DFT results

Crystal & Space group & Functional & Result \\
\hline
MnTa2O5F2 & C2/c & r2SCAN+U & unit cell volume (Z = 4) 494.8 Å³ \\
AgAsSe & P$\bar{3}$m1, trigonal & PET-MAD-S 1.6 (machine-learned potential) & unit cell volume 156.2 Å³; number of atoms in the cell 6 \\
Zr$_5$H$_8$ & I4/m, tetragonal & DFT-PBEsol & unit cell volume (Z = 2) 265.7 Å³ \\
InScO$_3$ & R3c, rhombohedral & DFT-PBE & unit cell volume (hexagonal axes, Z = 6) 378.9 Å³; volume per atom 12.63 Å³ \\